InAs–amorphous TaO₂.₁₄N₀.₂₄ interface
functional: r²SCAN
remark: a learned potential made the glass; this method failed its lab check
dielectric film density: 7.272 g/cm^3
electronic dielectric constant of the gate insulator: 4.329

amorphous Si0.7Ta0.3O2.15 on AlGaAs2
functional: r²SCAN
remark: a learned potential made the glass; this method failed its lab check
dielectric film density: 3.648 g/cm^3
electronic dielectric constant of the gate insulator: 2.543

GaN–amorphous La₀.₈Ta₀.₂O₁.₇ interface
functional: r²SCAN
remark: a learned potential made the glass
dielectric film density: 6.634 g/cm^3
electronic dielectric constant of the gate insulator: 4.224

amorphous Ta0.6Mg0.4O1.9 on 4H-SiC
functional: r²SCAN
remark: a learned potential made the glass
dielectric film density: 6.147 g/cm^3
electronic dielectric constant of the gate insulator: 3.558

amorphous Zn0.9Ta0.1O1.15 on 4H-SiC
functional: r²SCAN
remark: a learned potential made the glass
dielectric film density: 5.888 g/cm^3
electronic dielectric constant of the gate insulator: 4.140

Si–amorphous Al₀.₆B₀.₄O₀.₃₃N₀.₇₈ interface
functional: r²SCAN
remark: a learned potential made the glass; this method failed its lab check
dielectric film density: 2.489 g/cm^3
electronic dielectric constant of the gate insulator: 3.392

Ge–amorphous Hf₀.₆Zr₀.₄O₂ interface
functional: r²SCAN
remark: a learned potential made the glass; this method failed its lab check
dielectric film density: 7.466 g/cm^3
electronic dielectric constant of the gate insulator: 4.256

Si–amorphous Mg₀.₈Sc₀.₂O₁.₁ interface
functional: r²SCAN
remark: a learned potential made the glass; this method failed its lab check
dielectric film density: 3.149 g/cm^3
electronic dielectric constant of the gate insulator: 3.181